When Mg48Si34O85(OH)62 (Pm) is calculated with RPBE, the polycrystalline shear modulus G is 31.9 GPa, the effective isotropic Young modulus Y is 78.6 GPa, the Poisson's ratio of a randomly oriented polycrystal is 0.231, the elastic stiffness coefficient c<sub>11</sub> is 42.4 GPa, the elastic stiffness coefficient c<sub>12</sub> is 6.7 GPa and the elastic stiffness coefficient c<sub>13</sub> is 9.2 GPa.
We ran DFT-r2SCAN on Sr<sub>12</sub>Ga<sub>6</sub>Al (#204) and found that its DOS(E<sub>F</sub>) is 0.96 per eV per atom.
We ran DFT-r2SCAN on shimazakiite-4O (Ca<sub>2</sub>B<sub>2</sub>O<sub>5</sub>) and found that its enthalpy of formation is -3.1 eV per atom. Experimentally, Ca2B2O5 (α) has a formation enthalpy of -2722.9 kJ/mol (298 K).
We ran DFT-r2SCAN on a-Ge<sub>29</sub>Sb<sub>27</sub>Se<sub>16</sub>S<sub>28</sub> (remark: a learned potential made the glass) and found that its ε<sub>s</sub> is 22.511.
We ran r2SCAN+rVV10 on a-(HfO<sub>2</sub>)<sub>0.53</sub>(SrO)<sub>0.47</sub> (remark: a learned potential made the glass; this method failed its lab check; its conductivities tend to be low) and found that its vibrational thermal conductivity at 100 K in the Allen–Feldman model is 0.378 W/mK, its vibrational thermal conductivity at 150 K in the Allen–Feldman model is 0.489 W/mK, its vibrational thermal conductivity at 200 K in the Allen–Feldman model is 0.567 W/mK, its vibrational thermal conductivity at 250 K in the Allen–Feldman model is 0.621 W/mK, its vibrational thermal conductivity at 400 K in the Allen–Feldman model is 0.704 W/mK and its vibrational thermal conductivity at 500 K in the Allen–Feldman model is 0.729 W/mK.
When ZrSnSe<sub>4</sub> (#10) is calculated with r2SCAN+rVV10, the computed monolayer band gap is 0.00 eV.
We ran r2SCAN+U on CrRhGeO<sub>6</sub> (#102) and found that its root-mean-square displacement of chromium along the c axis at 298 K is 0.047 Å, its rms vibrational amplitude of chromium in a direction perpendicular to c at 298 K is 0.053 Å, its root-mean-square displacement of rhodium along the c axis at 298 K is 0.042 Å, its rms vibrational amplitude of rhodium in a direction perpendicular to c at 298 K is 0.046 Å, its root-mean-square displacement of germanium along the c axis at 298 K is 0.049 Å and its rms vibrational amplitude of germanium in a direction perpendicular to c at 298 K is 0.055 Å.
We ran DFT-HSE06 on NaMoIn<sub>2</sub>F<sub>6</sub> (#225) and found that its volume is 16 Å^3/atom.
When rock-salt TbAs(100) deposited on h-YInO<sub>3</sub>(10-10) is calculated with r2SCAN+rVV10 (remark: this method failed a lab check: work of separation), the ideal work of separation (W<sub>sep</sub>) is 0.987 J/m².
When Ba<sub>6</sub>TeSe<sub>3</sub>S<sub>2</sub> (#12) (T/K = 600) is calculated with r2SCAN+rVV10, the lattice contribution to the thermal conductivity along a within one grain of size 100 nm is 1.1 W/mK, the grain-interior phonon thermal conductivity parallel to b at 100 nm grain size is 1.3 W/mK and the intragrain lattice thermal conductivity along c for a grain size of 100 nm is 1.2 W/mK.
When Sr<sub>2</sub>CuSi (#38) is calculated with DFT-HSE06, the computed band-gap energy is 0.0 eV.
We ran r2SCAN+rVV10 on HgAs<sub>2</sub> (#164) and found that its average on-site force constant of Hg is 7 N/m and its average on-site force constant of As is 150 N/m.